DFT results

[hybrid DFT (HSE06)] Co1 Cu1 O8 P2 [P21/m], (10-1)-oriented surface, top layer 3 O, then Co, from the bulk band edges: surface ionization energy = 9.2 eV
[DFT (r2SCAN)] antiferroelectric KCN, (001)-oriented surface, t_film = 5.3 Å: surface ionization energy = 6.6 eV
[hybrid DFT (HSE06)] Ag2 Cd1 Ge1 Se1 Te3 [Cm], (010)-oriented surface, top layer CdGeTeSe, then AgTe, from the bulk band edges: surface ionization energy = 5.3 eV
[DFT (r2SCAN)] Bi2 Br1 Eu1 O4 [P4/mmm], (102)-oriented surface, top layer O, then O and Bi, from the bulk band edges: surface ionization energy = 5.8 eV
[DFT (r2SCAN)] As1 Cu1 O1 Th1 [P4/nmm], (100)-oriented surface, t_film = 7.9 Å: surface ionization energy = 3.1 eV
[hybrid DFT (HSE06)] monoclinic AlNbO4 [C2/m], (100) surface, ending in O over Nb, from the bulk band edges: surface ionization energy = 11.2 eV
[r²SCAN+U] Ca1 Fe3 O5 [Cmcm], (001)-oriented surface, top layer a half-occupied layer of Fe, then O, from the bulk band edges: surface ionization energy = 4.7 eV
[hybrid DFT (HSE06)] Bi1 O6 V1 Zn2 [P-1], (100)-oriented surface, top layer O, then O and O, from the bulk band edges: surface ionization energy = 7.1 eV
[hybrid DFT (HSE06)] Ga2 Sr1 Te4 [Cccm], (011)-oriented surface, top layer 2 Te, then SrGa2, from the bulk band edges: surface ionization energy = 5.8 eV
[HSE12] Ca2 Cr1 Nb1 O6 [P21/c], (010)-oriented surface, t_film = 11.0 Å (remark: not the ground state): surface ionization energy = 6.4 eV
[hybrid DFT (HSE06)] Ba2SrSnSe4 [P2/m], (10-1) surface, ending in Se over BaSr, from the bulk band edges: surface ionization energy = 4.0 eV
[DFT (r2SCAN)] F1 S1 Tb1 [P4/nmm], (001)-oriented surface (remark: 4f levels left out): surface ionization energy = 6.9 eV